1. Y3Ni2Zn (P4/mmm): r2SCAN meta-GGA energy above the convex hull 42 meV/atom, cohesion energy 4.19 eV atom⁻¹, DOS at the Fermi level 0.69 per eV per atom, unrenormalized Sommerfeld coefficient γ_0 9.78 mJ/(mol K²), density 6.15 g/cc
2. MoPt6Al (P4/mmm): r2SCAN meta-GGA energy above the convex hull 56 meV/atom, cohesion energy 5.88 eV atom⁻¹, DOS at the Fermi level 0.52 per eV per atom, unrenormalized Sommerfeld coefficient γ_0 9.84 mJ/(mol K²), density 17.83 g/cc, formation enthalpy with spin-orbit coupling -0.452 eV atom⁻¹
3. PtAg6Au (P4/mmm): r2SCAN meta-GGA energy above the convex hull 7 meV/atom, cohesion energy 3.34 eV atom⁻¹, DOS at the Fermi level 0.22 per eV per atom, unrenormalized Sommerfeld coefficient γ_0 4.08 mJ/(mol K²), density 12.73 g/cc, formation enthalpy with spin-orbit coupling -0.036 eV atom⁻¹
4. Y4NS2 (R-3m): r2SCAN meta-GGA energy above the convex hull 19 meV/atom, cohesion energy 5.72 eV atom⁻¹, DOS at the Fermi level 0.27 per eV per atom, unrenormalized Sommerfeld coefficient γ_0 4.48 mJ/(mol K²), density 4.88 g/cc
5. CoSc2IrO8 (Cmmm): r2SCAN+U energy above the convex hull 95 meV/atom, DOS at the Fermi level 0.26 per eV per atom, unrenormalized Sommerfeld coefficient γ_0 7.4 mJ/(mol K²), density 5.74 g/cc, formation enthalpy with spin-orbit coupling -2.086 eV atom⁻¹
6. TiPt6Sn (P4/mmm): r2SCAN meta-GGA energy above the convex hull 0.0 meV/atom, cohesion energy 5.92 eV atom⁻¹, DOS at the Fermi level 0.30 per eV per atom, unrenormalized Sommerfeld coefficient γ_0 5.68 mJ/(mol K²), density 17.68 g/cc, formation enthalpy with spin-orbit coupling -0.637 eV atom⁻¹
7. Ca2Ni3IrAs4 (P-4m2): r2SCAN meta-GGA energy above the convex hull 35 meV/atom, cohesion energy 4.37 eV atom⁻¹, DOS at the Fermi level 0.53 per eV per atom, unrenormalized Sommerfeld coefficient γ_0 12.5 mJ/(mol K²), density 7.51 g/cc, formation enthalpy with spin-orbit coupling -0.694 eV atom⁻¹
8. HfZrNb2Sn2 (I4mm): r2SCAN meta-GGA energy above the convex hull 1 meV/atom, cohesion energy 5.65 eV atom⁻¹, DOS at the Fermi level 0.46 per eV per atom, unrenormalized Sommerfeld coefficient γ_0 6.48 mJ/(mol K²), density 9.11 g/cc, formation enthalpy with spin-orbit coupling -0.410 eV atom⁻¹
9. LaHfPd6 (P4/mmm): r2SCAN meta-GGA energy above the convex hull 5 meV/atom, cohesion energy 5.21 eV atom⁻¹, DOS at the Fermi level 0.19 per eV per atom, unrenormalized Sommerfeld coefficient γ_0 3.60 mJ/(mol K²), density 11.59 g/cc, formation enthalpy with spin-orbit coupling -0.843 eV atom⁻¹
10. Ca2IrInC (P4/mmm): r2SCAN meta-GGA energy above the convex hull 47 meV/atom, cohesion energy 4.69 eV atom⁻¹, DOS at the Fermi level 0.24 per eV per atom, unrenormalized Sommerfeld coefficient γ_0 2.80 mJ/(mol K²), density 6.49 g/cc, formation enthalpy with spin-orbit coupling -0.427 eV atom⁻¹
11. Ba3Ca2Bi4 (C2/m): r2SCAN+rVV10 energy above the convex hull 70 meV/atom, cohesion energy 3.44 eV atom⁻¹, DOS at the Fermi level 0.25 per eV per atom, unrenormalized Sommerfeld coefficient γ_0 5.22 mJ/(mol K²), density 6.13 g/cc, formation enthalpy with spin-orbit coupling -1.067 eV atom⁻¹
12. Ba4CuGa4 (P4_2/nmc): r2SCAN meta-GGA energy above the convex hull 59 meV/atom, cohesion energy 2.98 eV atom⁻¹, DOS at the Fermi level 0.25 per eV per atom, unrenormalized Sommerfeld coefficient γ_0 5.40 mJ/(mol K²), density 5.14 g/cc
13. Y2Ir4Ga3Sn (P-4m2): r2SCAN meta-GGA energy above the convex hull 36 meV/atom, cohesion energy 5.60 eV atom⁻¹, DOS at the Fermi level 0.42 per eV per atom, unrenormalized Sommerfeld coefficient γ_0 10.0 mJ/(mol K²), density 11.31 g/cc, formation enthalpy with spin-orbit coupling -0.726 eV atom⁻¹
14. Mg17GaAl11 (Cm): r2SCAN meta-GGA energy above the convex hull 5 meV/atom, cohesion energy 2.49 eV atom⁻¹, DOS at the Fermi level 0.32 per eV per atom, unrenormalized Sommerfeld coefficient γ_0 21.5 mJ/(mol K²), density 2.27 g/cc
15. Y8NiSe4S3 (R-3m): r2SCAN meta-GGA energy above the convex hull 4 meV/atom, cohesion energy 5.48 eV atom⁻¹, DOS at the Fermi level 0.33 per eV per atom, unrenormalized Sommerfeld coefficient γ_0 12.3 mJ/(mol K²), density 5.36 g/cc
16. HfIr6Si4 (P-6m2): r2SCAN meta-GGA energy above the convex hull 23 meV/atom, cohesion energy 6.96 eV atom⁻¹, DOS at the Fermi level 0.41 per eV per atom, unrenormalized Sommerfeld coefficient γ_0 10.7 mJ/(mol K²), density 15.18 g/cc, formation enthalpy with spin-orbit coupling -0.774 eV atom⁻¹
17. IrCu3 (P4/nmm): r2SCAN meta-GGA energy above the convex hull 36 meV/atom, cohesion energy 4.67 eV atom⁻¹, DOS at the Fermi level 0.38 per eV per atom, unrenormalized Sommerfeld coefficient γ_0 3.56 mJ/(mol K²), density 12.97 g/cc, formation enthalpy with spin-orbit coupling 0.034 eV atom⁻¹
18. URh2Si2 (I4/mmm): r2SCAN meta-GGA energy above the convex hull 0.0 meV/atom, cohesion energy 6.11 eV atom⁻¹, DOS at the Fermi level 0.57 per eV per atom, unrenormalized Sommerfeld coefficient γ_0 6.70 mJ/(mol K²), density 10.11 g/cc, formation enthalpy with spin-orbit coupling -0.984 eV atom⁻¹
19. MnNi14As (P4/mmm): r2SCAN meta-GGA energy above the convex hull 41 meV/atom, cohesion energy 4.51 eV atom⁻¹, DOS at the Fermi level 1.20 per eV per atom, unrenormalized Sommerfeld coefficient γ_0 45.1 mJ/(mol K²), density 9.09 g/cc
20. Y6SnAs2Se3 (C2/m): r2SCAN+rVV10 energy above the convex hull 17 meV/atom, cohesion energy 5.47 eV atom⁻¹, DOS at the Fermi level 0.29 per eV per atom, unrenormalized Sommerfeld coefficient γ_0 8.3 mJ/(mol K²), density 5.73 g/cc, formation enthalpy with spin-orbit coupling -1.825 eV atom⁻¹
21. CeAuSiH (P-3m1): r2SCAN meta-GGA energy above the convex hull 0.0 meV/atom, cohesion energy 4.33 eV atom⁻¹, DOS at the Fermi level 0.30 per eV per atom, unrenormalized Sommerfeld coefficient γ_0 2.80 mJ/(mol K²), density 8.98 g/cc, formation enthalpy with spin-orbit coupling -0.754 eV atom⁻¹
22. MgTiPd4Zn2 (P4/mmm): r2SCAN meta-GGA energy above the convex hull 22 meV/atom, cohesion energy 3.85 eV atom⁻¹, DOS at the Fermi level 0.51 per eV per atom, unrenormalized Sommerfeld coefficient γ_0 9.68 mJ/(mol K²), density 8.88 g/cc
23. Y2Ag2In (P4/mbm): r2SCAN meta-GGA energy above the convex hull 8 meV/atom, cohesion energy 3.71 eV atom⁻¹, DOS at the Fermi level 0.78 per eV per atom, unrenormalized Sommerfeld coefficient γ_0 9.15 mJ/(mol K²), density 7.09 g/cc
24. cubic double perovskite NaBa2OsO6: r2SCAN meta-GGA energy above the convex hull 0.0 meV/atom, cohesion energy 5.24 eV atom⁻¹, DOS at the Fermi level 0.38 per eV per atom, unrenormalized Sommerfeld coefficient γ_0 9.0 mJ/(mol K²), density 6.84 g/cc, formation enthalpy with spin-orbit coupling -2.213 eV atom⁻¹